Calculations on Cs5As2Br12 in R-3m with r²SCAN+rVV10 yield a distance between the nearest arsenic and bromine atoms of 2.57 angstrom and a distance between the nearest cesium and bromine atoms of 3.55 angstrom.
Calculations on Y₂GaTe in Cmcm with r²SCAN+rVV10 yield a mean Y Bader volume of 17.7 Å^3, a mean Ga Bader volume of 30.3 Å^3 and a mean Te Bader volume of 39.1 Å^3.
Calculations on ZnGa₄Al₄ in I4/mmm with DFT-r2SCAN yield a CIELAB lightness L* of 97, an a* value of 0.00, a CIE b* of 0.00 and a C*_ab of 0.00.
With DFT-r2SCAN, we obtain for Y₂MgPt₂ in P4/mbm a free-carrier plasma energy without interband screening of 4.05 eV, a smallest eigenvalue of the unscreened plasma frequency tensor of 3.38 eV, a lowest bulk plasmon energy of 11.74 eV, a LSPR quality factor −ε′/ε″ (λ = 633 nm) of 0.55, an α_s (opaque sample) of 39 % and a T_vis of a 10 nm film of 36 %.